Q: What does DFT (PBEsol) give for rhombohedral Cd₄Sn₃Se₂Te₅ [R3m, no. 160]?
A: The unit cell volume (hexagonal axes) is 1146 Å³ and the number of formula units Z is 3.